{"compound": "CaPbHf2O6", "space_group": "Pmm2", "method": "SevenNet-0+D3(BJ) (machine-learned potential)", "cell volume [Å³]": 140.3, "number of atoms in the cell": 10, "volume per atom [Å³]": 14.03}
{"compound": "InBPAs", "space_group": "Pmm2", "method": "r²SCAN", "cell volume (4 atoms) [Å³]": 76.19}